Calculated properties

Calculations on CrMoF6 (R-3, #148) with r2SCAN+U yield a mean phonon frequency (Cr) of 343 cm-1, a mean phonon frequency (Mo) of 232 cm-1 and a mean phonon frequency (F) of 322 cm-1.